Simulation summary

Mo3Fe3Ge2 (space group Pmmm) by DFT-PBE (remark: another spin order may be lower) => magnetic moment 6.01 μB per formula unit
LuNiO3 (space group Pnma) by r2SCAN+rVV10 => magnetic moment 1.0 μB per formula unit
MgAu2O4 (space group P-42c) by DFT-r2SCAN => magnetic moment 0.00 μB per formula unit
Rb3MnF6 (space group I41/a) by r2SCAN+U (remark: the magnetic order is undecided) => magnetic moment 4.0 μB per formula unit
Tl2CuCo3F12 (space group P1) by r2SCAN+U => magnetic moment 0.00 μB per formula unit
Al3O4F (space group R-3) by r2SCAN+rVV10 => magnetic moment 0.00 μB per formula unit
magnesium aluminate (space group Imma) by DFT-r2SCAN => magnetic moment 0.00 μB per formula unit
lukechangite Na3Ce2C4O12F by DFT-PBEsol => magnetic moment 2.00 μB per formula unit
Ag2SiSe3 (space group P21/c) by DFT-r2SCAN => magnetic moment 0.00 μB per formula unit
K2MnSe2 (space group Ibam) by r2SCANh (remark: not the ground state) => magnetic moment 5.0 μB per formula unit
BiThTe (space group P4/nmm) by r2SCAN+rVV10 => magnetic moment 0.00 μB per formula unit
VCoB4 (space group P2/m) by DFT-r2SCAN => magnetic moment 0.00 μB per formula unit
MgP2O6 (space group I4122) by DFT-PBE => magnetic moment 0.00 μB per formula unit
RhIn31Sb32 (space group P-43m) by r2SCAN+rVV10 => magnetic moment 0.00 μB per formula unit
Zr4MoGe3 (space group I4/mcm) by DFT (LDA) => magnetic moment 0.00 μB per formula unit
α-lithium azide by DFT-HSE06 => magnetic moment 0.00 μB per formula unit